DFT results

## PrCu2O4 (space group C2/c)
PBE results
conventional cell volume: 340.2 Å³
number of atoms in the cell: 28